Simulation summary

Crystal  Symmetry  System  Method  Remark  Result
MgPt6Ga8  R-3  -  r2SCAN  -  DOS at EF 0.21 per eV per atom
amorphous W25O75  -  Ti(W) center, averaged over sites  r2SCAN  the same calculation in HSE06 failed its lab check; a learned potential made the glass  ε(0/-) − Ev 1.21 eV; ε(-/2-) − Ev 0.51 eV; ε(2-/3-) − Ev 2.77 eV; ε(0/2-) − Ev 0.86 eV
ordered InAs0.4P0.6  R3m  -  PBEsol  without LO-TO splitting  highest Γ-point phonon frequency 322 cm-1
Ge2Te3  R-3m  -  r2SCAN+rVV10  -  ε″ (interband, 0.5 eV) 42; ε″ (interband, 0.75 eV) 29; ε″ (interband, 1 eV) 18; ε″ (interband, 1.25 eV) 21; ε″ (interband, 1.5 eV) 18; ε″ (interband, 2 eV) 14